{"formula": "CsCuTh(CN2)3", "sg": "P63, hexagonal", "xc": "r2SCANh", "enthalpy of formation [eV atom⁻¹]": -0.50}
{"formula": "Li4Re4O8BrF15", "sg": "Pm, monoclinic", "xc": "r2SCAN+rVV10", "enthalpy of formation [eV atom⁻¹]": -2.35}
{"formula": "YCuOSe", "sg": "R-3m, rhombohedral", "xc": "LDA", "enthalpy of formation [eV atom⁻¹]": -2.11}
{"formula": "lanthanum dioxymonocyanamide", "sg": "C2/m, monoclinic", "xc": "r2SCAN", "enthalpy of formation [eV atom⁻¹]": -2.27}
{"formula": "Na7Lu8AuS16", "sg": "Cm, monoclinic", "case": "spin polarization neglected", "xc": "HSE06", "enthalpy of formation [eV atom⁻¹]": -1.92}
{"formula": "SrThOS2", "sg": "P4/nmm, tetragonal", "xc": "r2SCAN+rVV10", "enthalpy of formation [eV atom⁻¹]": -2.92}
{"formula": "Li5Hg2Bi5", "sg": "P4mm, tetragonal", "xc": "r2SCAN+rVV10", "enthalpy of formation [eV atom⁻¹]": -0.32}
{"formula": "FeReF7", "sg": "P1, triclinic", "xc": "r2SCAN+U", "enthalpy of formation [eV atom⁻¹]": -2.31}
{"formula": "YRe2BC", "sg": "Cmcm, orthorhombic", "xc": "r2SCAN", "enthalpy of formation [eV atom⁻¹]": -0.45}
{"formula": "TaSiI3Cl5", "sg": "Pm, monoclinic", "xc": "r2SCAN+rVV10", "enthalpy of formation [eV atom⁻¹]": -1.13}
{"formula": "rhombohedral perovskite lanthanum aluminate", "xc": "r2SCAN", "enthalpy of formation [eV atom⁻¹]": -3.62, "observed": "formation enthalpy = -1801.6 kJ/mol (perovskite, 298 K)"}
{"formula": "PdZnBi", "sg": "F-43m", "xc": "PBEsol", "enthalpy of formation [eV atom⁻¹]": -0.22}
{"formula": "Ag2HgO2", "sg": "C2/c, monoclinic", "xc": "HSE06", "enthalpy of formation [eV atom⁻¹]": -0.13}
{"formula": "cubic cesium manganese chloride", "xc": "r2SCAN+U+rVV10", "enthalpy of formation [eV atom⁻¹]": -1.98, "observed": "CsMnCl3 (CsMnCl3-I, rhombohedral, R-3m): formation enthalpy = -228.8 kcal/mol (298 K, solution calorimetry)"}
{"formula": "GaAl2SbP2", "sg": "P3m1, trigonal", "xc": "PBEsol", "enthalpy of formation [eV atom⁻¹]": -0.30}
{"formula": "Na2PdH4", "sg": "I4/mmm, tetragonal", "xc": "r2SCAN", "enthalpy of formation [eV atom⁻¹]": -0.28}
{"formula": "Cs2Ti(TeO3)3", "sg": "P63/m", "xc": "r2SCANh", "enthalpy of formation [eV atom⁻¹]": -1.73}
{"formula": "TiMoGe", "sg": "R3m, rhombohedral", "xc": "MACE-MPA-0 (machine-learned potential)", "remark": "doubtful: it relaxed to a cell whose proportions differ from the given one's by over 8%", "enthalpy of formation [eV atom⁻¹]": -0.06}
{"formula": "CsSnBrI2 perovskite", "sg": "P4/mmm", "xc": "LAK", "remark": "doubtful: it includes the strain energy of another functional's geometry", "enthalpy of formation [eV atom⁻¹]": -1.26}
{"formula": "molybdenum disulfide", "sg": "P63/mmc, hexagonal", "xc": "LDA", "enthalpy of formation [eV atom⁻¹]": -1.02, "observed": "formation enthalpy = -276.1 kJ/mol, or -0.9539 eV/atom (single crystal, 298 K)"}
{"formula": "BaLaF5", "sg": "Cm, monoclinic", "xc": "r2SCAN", "enthalpy of formation [eV atom⁻¹]": -4.36}
{"formula": "Ca4Tl3F2", "sg": "I4/mmm, tetragonal", "xc": "r2SCAN+rVV10", "enthalpy of formation [eV atom⁻¹]": -1.76}
{"formula": "BaRh2SnSb", "sg": "I4mm, tetragonal", "xc": "r2SCAN", "enthalpy of formation [eV atom⁻¹]": -0.72}
{"formula": "MgNiTe4", "sg": "P21/c, monoclinic", "xc": "PBE", "remark": "doubtful: it includes the strain energy of another functional's geometry", "enthalpy of formation [eV atom⁻¹]": -0.27}